First-principles data

Formula	Symmetry	Functional	Result
LaIr<sub>3</sub>Si<sub>2</sub>	P6/mmm, hexagonal	DFT (r2SCAN)	DOS at the Fermi level (SOC included) 0.32 per eV per atom; E<sub>coh</sub> (SOC) 6.37 eV/atom
Zr<sub>6</sub>SnBi	Amm2, orthorhombic	DFT (r2SCAN)	DOS at the Fermi level (SOC included) 0.66 per eV per atom
Mg<sub>2</sub>Au<sub>2</sub>In	P4/mbm, tetragonal	DFT (r2SCAN)	DOS at the Fermi level (SOC included) 0.27 per eV per atom
BaGa2Sn6	P4/mmm	DFT (r2SCAN)	DOS at the Fermi level (SOC included) 0.46 per eV per atom
SrIn<sub>2</sub>Sn<sub>3</sub>	C2/c, monoclinic	DFT (r2SCAN)	DOS at the Fermi level (SOC included) 0.47 per eV per atom
Ba<sub>2</sub>Au<sub>4</sub>Ga<sub>3</sub>Ge	P-4m2, tetragonal	DFT (r2SCAN)	DOS at the Fermi level (SOC included) 0.56 per eV per atom
Tl<sub>3</sub>Pu<sub>2</sub>HfSe<sub>6</sub>	C2/m, monoclinic	r2SCAN+rVV10	DOS at the Fermi level (SOC included) 0.58 per eV per atom
Pd<sub>4</sub>Au<sub>4</sub>In	I4/mmm, tetragonal	DFT (r2SCAN)	DOS at the Fermi level (SOC included) 0.37 per eV per atom
Hf<sub>3</sub>RhPd<sub>2</sub>Ga<sub>3</sub>	P-6, hexagonal	DFT (r2SCAN)	DOS at the Fermi level (SOC included) 0.23 per eV per atom
Pd6Au2B	Fm-3m	DFT (r2SCAN)	DOS at the Fermi level (SOC included) 0.29 per eV per atom
HfTi<sub>2</sub>NiPd<sub>3</sub>As<sub>4</sub>	Pm, monoclinic	DFT (r2SCAN)	DOS at the Fermi level (SOC included) 0.21 per eV per atom
UNp<sub>3</sub>N<sub>4</sub>	I4/mmm, tetragonal	DFT (r2SCAN)	DOS at the Fermi level (SOC included) 0.98 per eV per atom
Ni<sub>3</sub>SnS<sub>4</sub>	C2, monoclinic	DFT (r2SCAN)	DOS at the Fermi level (SOC included) 0.20 per eV per atom
Sc<sub>6</sub>AlSn	P4/mmm, tetragonal	DFT (r2SCAN)	DOS at the Fermi level (SOC included) 0.81 per eV per atom
HfTiSi<sub>2</sub>	Pmc2<sub>1</sub>, orthorhombic	DFT (r2SCAN)	DOS at the Fermi level (SOC included) 0.22 per eV per atom; E<sub>coh</sub> (SOC) 5.79 eV/atom
SnNbSe<sub>2</sub>	R-3m, rhombohedral	DFT (r2SCAN)	DOS at the Fermi level (SOC included) 0.39 per eV per atom
GdZnSn<sub>2</sub>	P4/nmm, tetragonal	DFT (r2SCAN)	DOS at the Fermi level (SOC included) 0.35 per eV per atom
Ca<sub>2</sub>YbCu<sub>2</sub>O<sub>4</sub>Br<sub>2</sub>	I4/mmm, tetragonal	r2SCAN+U+rVV10	DOS at the Fermi level (SOC included) 0.53 per eV per atom
Sc<sub>2</sub>HfCu	P4/mmm, tetragonal	DFT (r2SCAN)	DOS at the Fermi level (SOC included) 0.92 per eV per atom; E<sub>coh</sub> (SOC) 4.57 eV/atom
CuTa<sub>2</sub>S<sub>4</sub>	P3m1, trigonal	r2SCAN+rVV10	DOS at the Fermi level (SOC included) 0.30 per eV per atom; E<sub>coh</sub> (SOC) 5.65 eV/atom
Ba<sub>2</sub>AuZnN	P2<sub>1</sub>/m, monoclinic	r2SCAN+rVV10	DOS at the Fermi level (SOC included) 0.56 per eV per atom
Ga<sub>2</sub>Sn	I4/mmm, tetragonal	DFT (r2SCAN)	DOS at the Fermi level (SOC included) 0.40 per eV per atom
Hf<sub>6</sub>CuBi<sub>2</sub>	P-62m, hexagonal	DFT (r2SCAN)	DOS at the Fermi level (SOC included) 0.64 per eV per atom
Ca<sub>6</sub>Bi<sub>2</sub>NS	Fm-3m, cubic	r2SCAN+rVV10	DOS at the Fermi level (SOC included) 0.35 per eV per atom